Calculated properties

monoclinic bismuth scandate; r²SCAN; cell volume V 550.8 Å³; number of formula units Z 8; volume per atom 13.77 Å³
Zr8B6N4Te (P-6m2); r²SCAN; cell volume V (19 atoms) 232.8 Å³
VTaBi₂O₈ (P2/c, No. 13); r²SCAN; cell volume V (Z = 2) 361.3 Å³
ScPd5Ge (P4/mmm); r²SCAN; cell volume V 111.4 Å³; number of formula units Z 1
MoO2I2 (C2/c); r2SCAN+D4; cell volume V 501.8 Å³; number of formula units Z 4
MgAgAs-type PtTiGe; LDA; cell volume V 202.5 Å³; number of atoms in the cell 12
Ga₂SiSe (I4̄2d, No. 122); HSE06; cell volume V 370.3 Å³; number of formula units Z 4
Co₄IrNi₃ (C222, No. 21); r2SCAN+rVV10; cell volume V 178.2 Å³; number of formula units Z 2